Calculated properties

| Compound | Symmetry | Case | Theory | Remark | Result | expt. |
|---|---|---|---|---|---|---|
| YPd5Ga | P4/mmm | - | r2SCAN meta-GGA | - | states at the Fermi level per eV per atom of its element (Y 4d) 0.48; states at the Fermi level per eV per atom of its element (Pd 4d) 0.11; states at the Fermi level per eV per atom of its element (Ga 4s) 0.070; states at the Fermi level per eV per atom of its element (Ga 4p) 0.37 | - |
| La3PtAl3Ge2 | P-62m | - | r2SCAN meta-GGA | - | interband ε2 (3 eV) 20; interband ε2 (5 eV) 8.4 | - |
| CaMgAgIn | F-43m | - | HSE06 hybrid DFT | - | calculated band gap 0.00 eV | - |
| Ba6Pd2O | P21/c | - | r2SCAN meta-GGA | - | mean Bader basin volume (Ba) 38.0 Å³; mean Bader basin volume (Pd) 46.3 Å³; mean Bader basin volume (O) 17.4 Å³ | - |
| rock-salt lanthanum monosulfide | Fm-3m | - | r2SCAN+rVV10 | - | vibrational free energy (50 K) 32 meV/atom; vibrational free energy (100 K) 28 meV/atom; vibrational free energy (200 K) 9 meV/atom; vibrational free energy (298 K) -21 meV/atom; vibrational free energy (600 K) -154 meV/atom; vibrational free energy (1000 K) -391 meV/atom | - |
| Ba5V5O14 | P-3m1 | at 4 GPa | r2SCAN meta-GGA | - | change in volume -3.497 % | - |
| Y4RhSe3 | Cmmm | - | r2SCAN meta-GGA | - | mean Bader charge (Y) 1.73 e; mean Bader charge (Rh) -2.34 e; mean Bader charge (Se) -1.53 e | - |
| BaAg2VS4 | I222 | (010) facet, 7.0 Å film | r2SCAN meta-GGA | - | largest spin moment on one atom 0.988 μB | - |
| rhombohedral lanthanum oxyfluoride | R-3m | - | HSE06 hybrid DFT | - | calculated least direct gap 5.86 eV; calculated band gap with spin-orbit coupling 5.85 eV; density 6.06 g/cm³; energy above competing phases -58 meV/atom | LaOF (CaF2 type, Fm-3m): density = 6 g/cm³ (X-ray density from lattice constants, X-ray diffraction) |
| RhVOF4 | Cc | - | r2SCAN+U | - | density 5.02 g/cm³; energy above competing phases 26 meV/atom; states at Fermi level 0.09 per eV per atom | - |
| Cu2CdGeTe2Se2 | Fmm2 | - | r2SCAN+rVV10 | - | states at Fermi level with spin-orbit coupling 0.008 per eV per atom | - |
| Rb4RhSbBr12 | P4/mmm | - | r2SCAN+rVV10 | - | states at the Fermi level 0.20 per eV per atom | - |
| β-Al0.25In0.5Ga1.25O3/β-Al0.25In0.25Ga1.5O3 interface (substrate: β-Al0.25In0.5Ga1.25O3(010)) | - | - | a dielectric-dependent hybrid + spin-orbit coupling | - | electron barrier from the first layer into the second 0.186 eV; calculated first layer's gap 4.54 eV; calculated second layer's gap 4.81 eV | - |
| ZrVAs | I4/mmm | - | r2SCAN meta-GGA | - | electrons per atom (filled shells, As 4p) 3.8; band centre from the Fermi level (filled shells, As 4p) -4.63 eV | - |
| Ba3Pd7Al2 | R-3m | - | r2SCAN meta-GGA | - | permittivity at 633 nm (ε1) -0.34; permittivity at 633 nm (ε2) 16 | - |
| NaLiCaCl4 | Imma | - | r2SCAN+rVV10 | - | electron mass (along b) 0.70 m_e; electron mass (along a) 1.6 m_e; electron mass (along c) 14 m_e | - |
| MoSi2-type Ti2Pd | I4/mmm | (101) surface, 14.7 Å film | DFT (PBEsol) | - | surface energy 2.24 J/m2 | - |
| Ba5Cr3O13 | P21 | - | HSE06 hybrid DFT | - | sizes of the largest moments within atomic spheres (Cr) 0.77 μB | - |
| Ca2SnS4 | Pnma | - | HSE06 hybrid DFT | - | volume 27.0 Å³/atom | - |
| Ca2LaInN | P4/mmm | - | DFT (PBEsol) | - | resistivity times mean free path, ρλ (in the basal plane) 18.16 10⁻¹⁶ Ω m²; resistivity times mean free path, ρλ (along c) 17.11 10⁻¹⁶ Ω m²; Poisson's ratio (Hill average) 0.243; longitudinal speed of sound in a polycrystal 4.699 km/s; transverse speed of sound in a polycrystal 2.737 km/s; elastic Debye temperature 312.6 K | - |
| HfVSn | P4/nmm | - | r2SCAN meta-GGA | - | field gradient Vzz (Hf) -6.32 ×10²¹ V/m²; field gradient's asymmetry (Hf) 0.00; quadrupole coupling size (Hf) 515 MHz; highest NQR line (Hf) 110 MHz; field gradient Vzz (V) -0.50 ×10²¹ V/m²; field gradient's asymmetry (V) 0.00 | - |
| Y5Au2Sb | I4/mcm | Ag dopant on an Au site, 1 in 8 | BEEF-vdW | - | density of states within about 0.4 eV of the Fermi level 0.974 states/eV per atom | - |
| cubic BaF2(110)/pyrochlore-type La2Zr2O7(110) stack | - | - | r2SCAN+rVV10 with HSE06 band edges | - | valence offset (film less substrate) -2.49 eV; conduction offset (film less substrate) 0.79 eV | - |
| NiPd6Cu | P4/mmm | - | r2SCAN meta-GGA | - | magnetisation 0.26 T | - |
| ordered Sr0.75Ca0.25O | Cmmm | - | r2SCAN meta-GGA | - | lattice thermal conductivity along a at 300 K by the Boltzmann equation in r2SCAN 7.08 W/(m K); lattice thermal conductivity along b at 300 K by the Boltzmann equation in r2SCAN 6.28 W/(m K); lattice thermal conductivity along c at 300 K by the Boltzmann equation in r2SCAN 7.37 W/(m K); free path beyond which half of the heat is carried at 300 K by the Boltzmann equation in r2SCAN 51.0 nm; mean lattice thermal conductivity with one isotope of each element at 300 K by the Boltzmann equation in r2SCAN 6.93 W/(m K); share of the heat-carrying phonons' scattering that is by four-phonon collisions at 300 K by the Boltzmann equation in r2SCAN 9.7 % | - |
| L10 ZnPt | P4/mmm | - | r2SCAN meta-GGA | - | lowest optical phonon at the zone centre (negative if imaginary) 151.8 cm⁻¹ | - |
| YbGa | Pm-3m | (110) facet, 5.0 Å film | PET-OMat-S (machine-learned potential) | - | surface energy 1.06 J/m2 | - |
| Sc2Ti2SbAs | I4mm | - | r2SCAN meta-GGA | - | states at Fermi level with spin-orbit coupling 0.56 per eV per atom | - |
| AgZn2GaO4 | I-42m | Sr dopant on an Ag site | HSE06 hybrid DFT | further charges may be stable | transition level above valence band (+1/0) 1.62 eV; transition level below conduction band (+1/0) 0.03 eV | - |
| Li2C2N2SeS | Pm | - | HSE06 hybrid DFT | - | calculated band gap 5.21 eV | - |
| BaPd4B | Pnma | Ag dopant on a Pd site (11-fold site), 1 in 16 | DFT (PBEsol) | - | substitution energy 0.55 eV | - |
| Ag3CuS2 | I41/a | - | r2SCAN meta-GGA | - | field gradient Vzz (Cu) -7.99 ×10²¹ V/m²; field gradient's asymmetry (Cu) 0.13; quadrupole coupling size (Cu) 42.5 MHz; highest NQR line (Cu) 21.3 MHz; field gradient Vzz (S) 3.43 ×10²¹ V/m²; field gradient's asymmetry (S) 0.93 | - |